Formula, Symmetry, Functional, Remark, Total magnetic moment [μB/formula unit]
Pb₃Hf₆C₄, P6₃/mmc, DFT (PBEsol), -, 0.00
AlGaCdS₄, I-4, r²SCAN+rVV10, -, 0.00
ScIn, Pm-3m, DFT (PBE), -, 0.00
MnNi₃Ag₄O₈, R-3m, r2SCAN meta-GGA, -, 7.00
Lu₂Ca₅O₈, Immm, r2SCAN meta-GGA, -, 0.00
Zn₅Au₂Mn, I4/mmm, r2SCAN meta-GGA, -, 0.00
CoSBr, Pmmn, r2SCAN meta-GGA, -, 0.00
In₄Ca₃N₃, I4/mmm, r²SCAN+rVV10, -, 0.00
CdPtSi, Pnma, r2SCAN meta-GGA, -, 0.00
SnPbCa₂TeSe₃, Pmmm, r²SCAN+rVV10, -, 0.00
Al₂Co₂SiGe, Imma, r2SCAN meta-GGA, another spin order may be lower, 1.05
Sr4HfV3O12, Im-3m, r²SCAN+U, -, 3.0